DFT results

At the r2SCAN+rVV10 level, SrCu intermetallic (space group R-3m) shows a unit cell volume (hexagonal axes) of 366.8 Å³, a number of atoms in the cell of 12 and a volume per atom of 30.57 Å³.
At the DFT (PBE) level, HfCrB4 (space group Cmmm) shows a conventional cell volume of 214.1 Å³, a number of formula units Z of 4 and a volume per atom of 8.920 Å³.
According to r2SCAN+rVV10, Ga3SbAs2 (space group Cc) has a volume of the conventional unit cell of 584.4 Å³ and a number of formula units Z of 4.
According to SevenNet-l3i5+D3(BJ) (machine-learned potential), SiGeP2O (space group P21) has a volume of the conventional unit cell of 165.4 Å³ and a number of formula units Z of 2.
According to r2SCAN+U, Sr2CoSbO6 (space group P-1) has a unit cell volume of 123.8 Å³ and a number of atoms in the cell of 10.
According to DFT (PBE), ScNi2Ga (space group Pnma) has a cell volume of 236.2 Å³, a number of atoms in the cell of 16 and a volume per atom of 14.76 Å³.
According to SevenNet-l3i5 (machine-learned potential), barium cobalt arsenide (BaCo2As2) (space group I4/mmm) has a unit cell volume (10 atoms) of 201.5 Å³.
According to HSE06 hybrid DFT, Ce2N2BrCl (space group P4mm) has a conventional cell volume of 128.3 Å³, a number of formula units Z of 1 and a volume per atom of 21.38 Å³.
At the r2SCAN meta-GGA level, Co3Ni4ZnGa4 intermetallic (space group P3m1) shows a cell volume of 282.0 Å³, a number of atoms in the cell of 24 and a volume per atom of 11.75 Å³.
At the r2SCAN meta-GGA level, Zr2SiO6 (space group P-1) shows a unit cell volume (72 atoms) of 746.6 Å³.
At the DFT (PBEsol) level, TiPdGeSi (space group Pmn21) shows a cell volume of 125.3 Å³ and a number of atoms in the cell of 8.
According to DFT (PBEsol), Ge3Sn2SeTe4 (space group Imm2) has a cell volume V of 546.7 Å³, a number of formula units Z of 2 and a volume per atom of 27.33 Å³.